{"formula": "tetragonal ordered Zr0.75Ti0.25O2", "sg": "I-42m", "xc": "r2SCAN meta-GGA", "nearest neighbours (Ti–O) [Å]": 1.85, "nearest neighbours (Zr–O) [Å]": 2.05}
{"formula": "LaCe2PbSn6", "sg": "Cmmm", "xc": "r2SCAN meta-GGA", "nearest neighbours (Sn–Sn) [Å]": 3.03, "nearest neighbours (Ce–Sn) [Å]": 3.28, "nearest neighbours (La–Pb) [Å]": 3.28}
{"formula": "tetragonal Fe2Sb", "sg": "I4/mmm", "xc": "r2SCAN meta-GGA", "nearest neighbours (Fe–Fe) [Å]": 2.48, "nearest neighbours (Fe–Sb) [Å]": 2.73}
{"formula": "orthorhombic AgBa2Se3", "sg": "Cmcm", "xc": "r²SCAN+rVV10", "nearest neighbours (Ag–Se) [Å]": 2.62, "nearest neighbours (Ba–Se) [Å]": 3.20}
{"formula": "monoclinic Au6TiMg", "sg": "C2/m", "xc": "r2SCAN meta-GGA", "nearest neighbours (Au–Au) [Å]": 2.85, "nearest neighbours (Ti–Au) [Å]": 2.86, "nearest neighbours (Mg–Au) [Å]": 2.89}
{"formula": "KPb2MoF8", "sg": "P2/m", "xc": "r²SCAN+U", "nearest neighbours (Mo–F) [Å]": 2.07, "nearest neighbours (Pb–F) [Å]": 2.40, "nearest neighbours (K–F) [Å]": 2.60}
{"formula": "LiNiGaF6", "sg": "P42nm", "xc": "r²SCAN+U", "nearest neighbours (Ga–F) [Å]": 1.89, "nearest neighbours (Li–F) [Å]": 2.00, "nearest neighbours (Ni–F) [Å]": 2.00}
{"formula": "Ti3VFe8", "sg": "R3m", "xc": "r2SCAN meta-GGA", "nearest neighbours (Fe–Fe) [Å]": 2.39, "nearest neighbours (Ti–Fe) [Å]": 2.80, "nearest neighbours (V–Fe) [Å]": 2.81}
{"formula": "Cs2IrS2", "sg": "Immm", "xc": "r²SCAN+rVV10", "nearest neighbours (Ir–S) [Å]": 2.35, "nearest neighbours (Cs–S) [Å]": 3.49}
{"formula": "LiThPdIn", "sg": "F-43m", "xc": "r2SCAN meta-GGA", "nearest neighbours (Li–In) [Å]": 3.00, "nearest neighbours (Th–Pd) [Å]": 3.00}
{"formula": "rhombohedral Pt7Rh2La3", "sg": "R-3m", "xc": "r2SCAN meta-GGA", "nearest neighbours (Rh–Pt) [Å]": 2.66, "nearest neighbours (Pt–Pt) [Å]": 2.70, "nearest neighbours (La–Pt) [Å]": 3.12, "nearest neighbours (La–Rh) [Å]": 3.14}
{"formula": "Hf2Ta4Ge3C3", "sg": "C2/c", "xc": "r2SCAN meta-GGA", "nearest neighbours (Ta–C) [Å]": 2.19, "nearest neighbours (Hf–C) [Å]": 2.27, "nearest neighbours (Ta–Ge) [Å]": 2.74}
{"formula": "tetragonal Pt4Mo5", "sg": "I4/mmm", "xc": "r2SCAN meta-GGA", "nearest neighbours (Mo–Mo) [Å]": 2.70, "nearest neighbours (Mo–Pt) [Å]": 2.75}
{"formula": "LuFePoO6", "sg": "P-31c", "xc": "r²SCAN+U", "nearest neighbours (Fe–O) [Å]": 2.03, "nearest neighbours (Po–O) [Å]": 2.04, "nearest neighbours (Lu–O) [Å]": 2.25}
{"formula": "tetragonal MnAgF4", "sg": "I41md", "xc": "r²SCAN+U", "nearest neighbours (Mn–F) [Å]": 1.84, "nearest neighbours (Ag–F) [Å]": 2.27}
{"formula": "YZn3Al", "sg": "I4mm", "xc": "r2SCAN meta-GGA", "nearest neighbours (Zn–Al) [Å]": 2.42, "nearest neighbours (Zn–Zn) [Å]": 2.49, "nearest neighbours (Y–Zn) [Å]": 3.17}
{"formula": "Mn2Fe3Sb(PO4)6", "sg": "R3", "xc": "r²SCAN+U", "nearest neighbours (P–O) [Å]": 1.50, "nearest neighbours (Fe–O) [Å]": 1.92, "nearest neighbours (Sb–O) [Å]": 1.93, "nearest neighbours (Mn–O) [Å]": 2.16}
{"formula": "monoclinic Fe4Cs7Te8", "sg": "Cc", "xc": "r²SCAN+rVV10", "nearest neighbours (Fe–Te) [Å]": 2.49, "nearest neighbours (Fe–Fe) [Å]": 2.59, "nearest neighbours (Cs–Te) [Å]": 3.69}
{"formula": "rhombohedral Rh2S3 (rhodium sesquisulfide)", "sg": "R-3c", "xc": "r2SCAN meta-GGA", "nearest neighbours (Rh–S) [Å]": 2.35}
{"formula": "cubic PuKCs2Br6", "sg": "Fm-3m", "xc": "r²SCAN+U", "nearest neighbours (Pu–Br) [Å]": 2.86, "nearest neighbours (K–Br) [Å]": 3.11, "nearest neighbours (Cs–Br) [Å]": 4.22}
{"formula": "monoclinic BaSrCN2Br2", "sg": "Cm", "xc": "r2SCAN meta-GGA", "nearest neighbours (C–N) [Å]": 1.23, "nearest neighbours (Sr–N) [Å]": 2.64, "nearest neighbours (Ba–N) [Å]": 2.77, "nearest neighbours (Sr–Br) [Å]": 3.18, "nearest neighbours (Ba–Br) [Å]": 3.22}
{"formula": "triclinic CuY2Ge4O12", "sg": "P-1", "xc": "r2SCAN meta-GGA", "nearest neighbours (Ge–O) [Å]": 1.73, "nearest neighbours (Cu–O) [Å]": 1.95, "nearest neighbours (Y–O) [Å]": 2.25}
{"formula": "triclinic Hg3Sb2Br2", "sg": "P-1", "xc": "r²SCAN+rVV10", "nearest neighbours (Hg–Br) [Å]": 2.56, "nearest neighbours (Hg–Sb) [Å]": 2.67}
{"formula": "monoclinic Sc2Cl3 (scandium sesquichloride)", "sg": "C2/m", "xc": "r²SCAN+rVV10", "nearest neighbours (Sc–Cl) [Å]": 2.49}